First-principles data

crystal & space group & functional & remark & result \\
\hline
orthorhombic Ca4PNSe & #63 & r²SCAN with spin–orbit coupling & - & a-axis Seebeck coefficient α_a (undoped, T = 600 K) -212 μV K⁻¹; a-axis Seebeck coefficient α_a (undoped, T = 900 K) -148 μV K⁻¹; intrinsic b-axis thermopower at 600 K -94 μV K⁻¹; intrinsic b-axis thermopower at 900 K -98 μV K⁻¹; intrinsic S_cc(600 K) -196 μV K⁻¹; intrinsic S_cc(900 K) -141 μV K⁻¹ \\
TaNiP2 & Pnma & r²SCAN with spin–orbit coupling & The undoped crystal's own electrons and holes change the coefficient by 10 μV/K or more up to 10²¹ per cm³ at 300 K, up to 10²¹ at 600 K and up to 10²¹ at 900 K, and the second set's often at heavier doping and lower temperature too. Those values hang on the overlap, and on giving electrons and holes the same relaxation time. r2SCAN can close a real gap & intrinsic S_cc(300 K) 11 μV K⁻¹; intrinsic S_cc(600 K) 10 μV K⁻¹ \\
triclinic ZnGaAlTe3Se & #1 & r²SCAN with spin–orbit coupling & - & intrinsic Seebeck coefficient at 900 K -128 μV K⁻¹ \\
tetragonal Ag2MgGeSe4 & #82 & HSE06 with spin–orbit coupling & - & intrinsic Seebeck coefficient at 900 K -666 μV K⁻¹ \\
monoclinic silicon ditelluride (SiTe2) & #14 & r²SCAN with spin–orbit coupling & The undoped crystal's own electrons and holes change the coefficient by 10 μV/K or more up to 10¹⁸ per cm³ at 900 K, and the second set's often at heavier doping and lower temperature too. Those values hang on the gap, and on giving electrons and holes the same relaxation time. r2SCAN usually makes a gap too narrow. HSE06 gives these bands a gap of 1.17 eV & intrinsic thermopower along the most conductive direction at 600 K -272 μV K⁻¹; intrinsic thermopower along the most conductive direction at 900 K -270 μV K⁻¹; undoped Seebeck coefficient along the second-best conducting direction at 600 K -80 μV K⁻¹; 900 K undoped thermopower along the axis of third-highest σ -96 μV K⁻¹ \\
Pd5ZnSe & P4/mmm & HSE06 with spin–orbit coupling & - & a-axis Seebeck coefficient α_a (undoped, T = 300 K) 11 μV K⁻¹; a-axis Seebeck coefficient α_a (undoped, T = 600 K) 21 μV K⁻¹; a-axis Seebeck coefficient α_a (undoped, T = 900 K) 29 μV K⁻¹; intrinsic S_cc(300 K) 13 μV K⁻¹; intrinsic S_cc(600 K) 28 μV K⁻¹; intrinsic S_cc(900 K) 41 μV K⁻¹ \\
monoclinic BaAgInSe3 & #11 & HSE06 with spin–orbit coupling & - & intrinsic Seebeck coefficient at 900 K -495 μV K⁻¹ \\
monoclinic BaP2 & #14 & r²SCAN with spin–orbit coupling & The undoped crystal's own electrons and holes change the coefficient by 10 μV/K or more up to 10¹⁸ per cm³ at 600 K and up to 10¹⁹ at 900 K, and the second set's often at heavier doping and lower temperature too. Those values hang on the gap, and on giving electrons and holes the same relaxation time. r2SCAN usually makes a gap too narrow. HSE06 gives these bands a gap of 1.12 eV & intrinsic thermopower along the most conductive direction at 600 K -308 μV K⁻¹; intrinsic thermopower along the most conductive direction at 900 K -180 μV K⁻¹; undoped Seebeck coefficient along the second-best conducting direction at 600 K -305 μV K⁻¹; undoped Seebeck coefficient along the second-best conducting direction at 900 K -252 μV K⁻¹; 600 K undoped thermopower along the axis of third-highest σ -38 μV K⁻¹; 900 K undoped thermopower along the axis of third-highest σ -75 μV K⁻¹ \\